Calculations on Ba2GeS4 (P21/m) with r2SCAN+rVV10 yield a hull distance of 0.0 meV atom⁻¹, an E_coh of 4.71 eV/atom and a ρ of 4.13 g/cm^3. As measured, Ba2GeS4 (orthorhombic, Pnma) has a density of 4.19 g/cm³ (calculated from X-ray cell).